Within HSE06+D3, SrHI3O9 (P21/c) is found to have a formation energy of -0.86 eV/atom.